PBE predicts that PtMn (P4/mmm) has a cell volume of 29.23 Å³, a number of atoms in the cell of 2 and a volume per atom of 14.61 Å³.
EAM (force field) gives TaW3Mo2 (P4/mmm, tetragonal) a unit cell volume (6 atoms) of 96.75 Å³.
PET-OMat-S (machine-learned potential) predicts that ScHf4Tl5 (P4/mmm, tetragonal) has a unit-cell volume of 226.2 Å³ and a number of formula units Z of 1.
PET-OMat-S (machine-learned potential) predicts that MgTaPtAu (P4/mmm, tetragonal) has a volume of the conventional unit cell of 136.2 Å³ and a number of formula units Z of 2.